Calculated properties

| compound | symmetry | system | functional | remark | smallest direct quasiparticle gap from G0W0 on top of r2SCAN [eV] | ΔE$_g$ (direct minus fundamental, G0W0 from r²SCAN) [eV] |
|---|---|---|---|---|---|---|
| BaH2S4 | P21 | start: r²SCAN | G₀W₀@r2SCAN | - | 3.28 | 0.00 |
| Bi$_3$ScO$_6$ | Ia$\bar{3}$, no. 206 | start: r²SCAN | G₀W₀@r2SCAN | - | 3.52 | 0.00 |
| TbRhO$_3$ | Pnma, no. 62 | - | G₀W₀@r2SCAN | 4f levels left out | 2.07 | 0.00 |